{"compound": "TlYGeCl6", "space_group": "P312", "method": "r2SCAN+rVV10", "pressure coefficient of the band gap dE_g/dP [meV/GPa]": -70.5, "theoretical band gap volume deformation potential [eV]": 1.17, "theoretical change in the smallest direct energy gap per unit volumetric strain [eV]": 1.01, "B [GPa]": 16.5}
{"compound": "PtAgCu", "space_group": "P3m1", "method": "AM05", "D(E) averaged from about 0.2 eV below to about 0.2 eV above E_F [states/eV per atom]": 0.362, "mean magnitude of the group velocity on the Fermi surface [10⁵ m/s]": 8.356}